First-principles data

When the (110) surface of Sr5Cu2O8 (I4/mmm) (ending in half a plane of Sr over 4 O) is calculated with r²SCAN (remark: The ionisation energy lies outside the usual range, so it may be wrong), the empty surface states below conduction bottom is 0.30 eV and the tensile surface stress averaged over directions is -0.6 N/m.
We ran r²SCAN+U on the (10-2) surface of Cs2Cr(SO4)2·6H2O (P21/c) (ending in 2 H over O) and found that its empty surface states below conduction bottom is 0.34 eV and its tensile surface stress averaged over directions is 0.4 N/m.
We ran r²SCAN on the (100) surface of orthorhombic Ca2Si (Pnma) (ending in Ca over Ca) and found that its empty surface states below conduction bottom is 0.18 eV and its tensile surface stress averaged over directions is 0.5 N/m.
When the (100) surface of YAlO3 (Cmcm) (ending in 2 O over Y) is calculated with r²SCAN, the empty surface states below conduction bottom is 0.44 eV and the tensile surface stress averaged over directions is 1.0 N/m.